r²SCAN+rVV10 with HSE06 band edges predicts that a F dopant on a Se site in bismuth diselenide (C2/m) (Wyckoff site 4i, x = 0.31, y = 0, z = 0.38) has an ε(+1/0) − E$_v$ of 0.79 eV and an E$_c$ − ε(+1/0) of 0.00 eV.
r²SCAN with HSE06 band edges gives Y vacancy in YBO2Se (Cmc21) an ε(-2/-3) − E$_v$ of 1.88 eV and an E$_c$ − ε(-2/-3) of 1.40 eV.
r²SCAN with HSE06 band edges gives an O dopant on a N site in Zr$_2$N$_2$Se (P6$_3$/mmc) (remark: further charges may be stable; Its formation energy is below zero at every Fermi level, so either the crystal takes up this defect in bulk, or a competing phase that would limit it isn't listed) an ε(+1/0) − E$_v$ of 1.14 eV and an E$_c$ − ε(+1/0) of 0.01 eV.
r2SCAN predicts that P on Si's site next to a vacancy of Si in 3C-SiC (F-43m) (remark: P_Si–v_Si can rearrange into a lower defect) has an ε(0/-1) − E$_v$ of 1.53 eV.
r²SCAN with HSE06 band edges predicts that interstitial As in Ag2VO2(AsO4) (P-1) (remark: further charges may be stable) has an ε(+1/-1) − E$_v$ of 2.33 eV and an E$_c$ − ε(+1/-1) of 0.58 eV.
DD-RSH-CAM predicts that a V_Cu center in AgCuAl2Te4 (I-42m) has an ε(0/-1) − E$_v$ of 0.07 eV and an E$_c$ − ε(0/-1) of 1.73 eV.
r²SCAN with HSE06 band edges gives a N dopant on an O site in aluminium tantalate (Pbcn) (8d site (0.23, 0.19, 0.08)) an ε(+3/+2) − E$_v$ of 1.03 eV, an E$_c$ − ε(+3/+2) of 3.93 eV, an ε(0/-1) − E$_v$ of 2.19 eV and an E$_c$ − ε(0/-1) of 2.77 eV.
HSE06 gives an Al dopant on a Mg site in CdMg$_2$Se$_3$ (Cc) (at (0, 0.08, 0), Wyckoff 4a) an ε(+1/0) − E$_v$ of 2.84 eV and an E$_c$ − ε(+1/0) of 0.05 eV.